NbW3 (P4/mmm); DFT-LDA; unit-cell volume (4 atoms): 63.26 Å³; volume per atom: 15.82 Å³
B1 ScAs; MACE-MPA-0 (machine-learned potential); unit-cell volume: 165.6 Å³; number of atoms in the cell: 8
SnGeO4 (I-4m2); PET-OMat-S (machine-learned potential); unit-cell volume: 150.7 Å³; number of formula units Z: 2
V4N3 (I4/mmm); optB88-vdW; unit-cell volume (14 atoms): 133.9 Å³; volume per atom: 9.566 Å³
TaO(PO4) (P4/n); r²SCAN; unit-cell volume: 166.2 Å³; number of atoms in the cell: 14
Ag2Ni5O12 (P-1); r²SCAN; unit-cell volume: 207.7 Å³; number of formula units Z: 1
YTe (P-6m2); SCAN; unit-cell volume (2 atoms): 58.97 Å³
La3Sc2Ge3 (P6_3/mcm); r²SCAN; unit-cell volume (16 atoms): 421.1 Å³
MoSi2-type TaNi2; r²SCAN; unit-cell volume: 77.57 Å³; number of formula units Z: 2
V5Ru (Cmmm); GGA-PBEsol; unit-cell volume (12 atoms): 154.5 Å³
Be4S3O (P-43m); GGA-PBEsol; unit-cell volume: 96.41 Å³; number of atoms in the cell: 8
Be2Si2P3Sb (C2); PET-OMat-S (machine-learned potential); unit-cell volume: 297.9 Å³; number of formula units Z: 2; volume per atom: 18.62 Å³